DFT results

rhombohedral Cs2Fe2HfO3(PO4)2 (R32), transition: Néel by HSE06 fit to orders, Monte Carlo → Néel temperature from HSE06 energy mapping 453 K